At the G0W0@r2SCAN level, KNaS (space group Pnma) shows a minimum direct G0W0 band gap (r2SCAN starting point) of 4.67 eV and an Eg,dir − Eg (G0W0 on r2SCAN) of 0.00 eV.